Calculated properties

We ran r2SCAN+rVV10 on the (110) Ba2ZnSb2 surface (Ibam) (Ba termination above Sb) and found that its calculated E_gap at the surface is 0.56 eV.
When Ba6As3Se (P21/c) is calculated with r2SCAN+rVV10, the magnetization is 0.027 T and the spin polarisation at the Fermi level is 87 %.
We ran r2SCAN + spin-orbit coupling on Ca2AgSi3 (Fmmm) (remark: The undoped crystal's own electrons and holes change the coefficient by 10 μV/K or more up to 10²¹ per cm³ at 300 K, up to 10²¹ at 600 K and up to 10²¹ at 900 K, and the second set's often at heavier doping and lower temperature too. Those values, of which some even have their sign reversed, hang on the overlap, and on giving electrons and holes the same relaxation time. r2SCAN can close a real gap. HSE06 gives these bands no gap) and found that its intrinsic conductivity per unit relaxation time (σ/τ) at T = 300 K is 76 ×10¹⁸ per Ω m s, its intrinsic conductivity per unit relaxation time (σ/τ) at T = 600 K is 76 ×10¹⁸ per Ω m s and its intrinsic conductivity per unit relaxation time (σ/τ) at T = 900 K is 78 ×10¹⁸ per Ω m s.
When ZnSiP2 (zinc silicon phosphide) (R3m) is calculated with HSE06 (remark: doubtful: it includes the strain energy of another functional's geometry), the E_form is -0.23 eV per atom. When ZnSiP2 (I-42d) is measured, the formation enthalpy is -123.9 kJ/mol, or -0.321 eV/atom.
We ran r2SCAN+rVV10 on TiTeF8 (P21) and found that its crystallographic density Dx is 3.94 g/cm³, its energy relative to competing phases is 16 meV/atom and its cohesive energy (E_coh) is 4.40 eV per atom.
When CsScCdS3 (Cmcm) is calculated with PET-OMat-S (machine-learned potential), the elastic Debye temperature θD is 220.9 K.
We ran r2SCAN on the (001) ZnGeAsP surface (Cc) (a half-occupied layer of AsP termination above ZnGe) and found that its surface energy γ̄ (mean of top and bottom surfaces) is 0.91 J/m2, its E_CBM − ESS (lowest unoccupied surface state) is 0.52 eV and its mean tensile surface stress τ (in-plane average) is 1.1 N/m.
We ran HSE06 on BaCu2O2 (I41/amd) and found that its calculated energy gap is 2.58 eV.
We ran r2SCAN with hybrid band edges on GaN with an a-Sc0.6Ti0.4O1.7 overlayer (remark: a learned potential made the glass; this method failed a lab check: barrier for electrons) and found that its electron injection barrier is 1.185 eV.
When Cr substituting for Nb in β-Nb2C (P-31m) (1 in 18) is calculated with PET-OMat-S (machine-learned potential), the substitutional energy is 1.13 eV.
When PtAg (Pmmn) is calculated with HSEsol+SOC, the electronic DOS in a window of about ±0.2 eV centered on the Fermi energy is 0.348 states/eV per atom and the avg. Fermi velocity vF is 8.463 10⁵ m/s.
When Ca2Ru (Fm-3m) is calculated with PBEsol, the E_form is 0.49 eV per atom.
When Cs2RbFe(CN)6 (P21/c) is calculated with r2SCAN, the ΔE to next VB (same spin) is 0.00 eV and the energy spacing ΔE between the α- and β-spin valence-band tops is 0.60 eV.
We ran r2SCAN+U on Cu32Cd15PtO64 (C2) (remark: the magnetic order is undecided) and found that its magnetic moment per atom is 0.00 μ_B/atom.
When RbMgRu2O8 (P-3) is calculated with HSE06, the calculated Eg (one spin channel) is 3.86 eV.
When Y4Ir3 (I4/mmm) is calculated with r2SCAN, the average volume per atom is 22.5 Å^3/atom.